Simulation summary

Formula; Space group; Case; Method; Remark; Result
ordered Hf0.5Zr0.5O2; Pc, monoclinic; Mg–Sr defect pair (MgHf–SrHf), long-range-ordered alloy; hybrid DFT (HSE06); the host may rearrange around Mg_Hf–Sr_Hf(+2); total magnetic moment in charge state +2 2 Bohr magnetons
La4CoPt; C2/c; -; DFT (r2SCAN); -; "imaginary part of the dielectric constant due to interband transitions at 3 eV 11; imaginary part of the dielectric constant due to interband transitions at 5 eV 7.7"
Sc2Ti2O7; C2/m; electrons; HSE06 + SOC; -; "maximum power factor per unit relaxation time (PF/τ) at 300 K 15 ×10¹⁰ W/(m K² s); maximum power factor per unit relaxation time (PF/τ) at 600 K 22 ×10¹⁰ W/(m K² s); maximum power factor per unit relaxation time (PF/τ) at 900 K 23 ×10¹⁰ W/(m K² s)"
O2 Te1 Yb2; P-3m1, trigonal; under 3 GPa; hybrid DFT (HSE06); -; bulk elastic modulus 128 GPa
Mo3 Nb4 Ti1; Pmmm, orthorhombic; -; revTPSS; -; computed band gap E_g 0.00 eV
stannite-type Cu2HgSnTe4; -; (1 1 2) face, terminated by 2 Te, with 2 Te and Cu2HgSn beneath; r2SCAN+rVV10; -; WF 5.63 eV
Hf1 N2 Zn1; I-42d, tetragonal; -; DFT (PBEsol); -; effective mass of electrons 0.60 m0
C3H6N8; P-1, triclinic; -; r2SCAN+rVV10 shifted to the HSE06 gap; -; "refractive index for 589 nm light polarised at an angle of 33° to the b-axis 1.54; n(589 nm) at 5° from the a axis 1.92; n (λ = 589 nm, E at 25° to c) 2.00"
Bi2 O2 Se3 Sr2; C2/m, monoclinic; negative charge carriers (e⁻); r2SCAN + SOC; The undoped crystal's own electrons and holes change the coefficient by 10 μV/K or more up to 10¹⁸ per cm³ at 900 K, and the second set's often at heavier doping and lower temperature too. Those values hang on the gap, and on giving electrons and holes the same relaxation time. r2SCAN usually makes a gap too narrow. HSE06 gives these bands a gap of 1.24 eV; "Seebeck coefficient (1e+18 cm⁻³ doping, 300 K) -558 μV/K; Seebeck coefficient (1e+19 cm⁻³ doping, 300 K) -360 μV/K; Seebeck coefficient (1e+20 cm⁻³ doping, 300 K) -169 μV/K; Seebeck coefficient (1e+21 cm⁻³ doping, 300 K) -28 μV/K"
Ag1 Zn2 Zr1; P4/mmm, tetragonal; -; DFT (r2SCAN); metallic, and in good metals electrons carry most of the heat; "Pugh ratio (K/G) 3.06; v_l 4.37 km s⁻¹; transverse sound velocity 2.09 km s⁻¹; average speed of sound 2.35 km s⁻¹; θ_Debye 272 K; minimum lattice thermal conductivity κ_min 0.72 W/m·K"
Ag4Cu3F10; Immm; -; r2SCAN+U; -; "mean Bader effective charge Q_B of Ag 0.81 e; mean Bader effective charge Q_B of Cu 1.45 e; mean Bader effective charge Q_B of F -0.76 e"
ilmenite-type CaSnO3; -; substitutional Si impurity at the Sn site (SiSn), 1-in-8 replacement; DFT (PBEsol); -; substitution energy E_sub -2.32 eV
As1 Cl2 F6 Rb3; C2/m, monoclinic; -; r2SCAN + SOC; -; "valence-band spin-splitting energy 0.00 meV; α (VB spin splitting) 0.00 eV Å; magnitude of the conduction-band spin splitting 0.00 meV; linear spin-splitting coefficient of the conduction band 0.00 eV Å"
Hg1 O8 Tc2 Y1; P-3m1, trigonal; -; r2SCAN+rVV10; -; "EFG tensor eigenvalue V_zz for Y 4.63 ×10²¹ V/m²; EFG asymmetry (Y) 0.00; EFG asymmetry (Tc) 0.00"
ordered Ca3BiAs0.5P0.5; P21/c, monoclinic; -; r2SCAN shifted to the HSE06 gap + SOC; -; "n (E ∥ b, λ = 589 nm) 3.94; n(589 nm) at 7° from the a axis 3.94; refractive index (589 nm, nearly ⊥ ab plane) 4.02"
In1 Mg1 Pt1; F-43m, cubic; -; HISS; -; volume per atom 21.1 Å^3/atom
Ba1 Ca2 O1 Sb2 Sr1; I4mm, tetragonal; -; r2SCAN and r2SCAN+rVV10; signs depend on the cell's orientation; "r13 (ionic) -2.08 pm/V; r51 (ionic) -0.62 pm/V; r33 (ionic) 1.67 pm/V"
Mg2RuZn6; C2/m; -; DFT (r2SCAN); -; "bare conduction-electron plasma energy E_p 3.79 eV; lowest bare plasma energy over all polarisations 3.24 eV; first (lowest) plasmon energy 13.13 eV; −ε′/ε″ (633 nm) 0.19; α_s (opaque sample) 36 %; light transmittance τ_v of a 10 nm layer 19 %"
BiAsSb2S3Te3; Pm; on the lattice of ScBiSb2S3Te3; rev-vdW-DF2; -; "reflectivity R(λ = 589 nm) 64.39 %; optical constant n at 589 nm 5.139; absorption index k at 589 nm 4.476; optical constant n at 193 nm 1.228; absorption index k at 193 nm 1.438"
Cl5 Ir1 Y4; C2/m, monoclinic; -; r2SCAN+rVV10; -; volume per atom 27.2 Å^3/atom
ZrRuPtZn; F-43m; -; DFT (r2SCAN); -; "optical dielectric constant (real part, 633 nm) 3.6; ε″(633 nm) 15"
ZnBeS2; Pna21; at 600 K; DFT (r2SCAN); -; "a-axis lattice thermal conductivity 7.7 W/m·K; κ_ph ∥ b 7.5 W/m·K; κ_L along c 8.3 W/m·K"
Cu2 O1; Pn-3m, cubic; Zn–vacancy defect pair (ZnCu–VCu); hybrid DFT (HSE06); -; "binding energy of the complex (positive if bound) for E_F = E_v + E_g/2 1.52 eV; binding energy of the complex (positive if bound) for n-type limit, E_F = E_c 0.86 eV"
Ag1 Ba1 Zn2; R3m, rhombohedral; -; DFT (r2SCAN); -; "colour parameter L* 85; CIELAB a* -7; CIELAB yellow-blue coordinate b* 27; metric chroma C*_ab 28"